formula	symmetry	theory	result
CaNi2Ge2	I4/mmm, No. 139	r2SCAN	Fermi-level DOS projected onto Ca 3d orbitals (per eV per Ca atom) 0.35; Fermi-level DOS projected onto Ni 3d orbitals (per eV per Ni atom) 0.73; Fermi-level DOS projected onto Ge 4s orbitals (per eV per Ge atom) 0.042; Fermi-level DOS projected onto Ge 4p orbitals (per eV per Ge atom) 0.41
YPt4ZnAl2	R-3m, No. 166	r2SCAN	real part of the relative permittivity at 633 nm -12; ε_2 at 633 nm 22